Computed values

With r²SCAN, we obtain for AlMo14W in P4/mmm, No. 123 a states at the Fermi level of 0.48 per eV per atom. Calculations on AgBa2Si3 in Fmmm, No. 69 with r²SCAN yield a states at the Fermi level of 0.17 per eV per atom.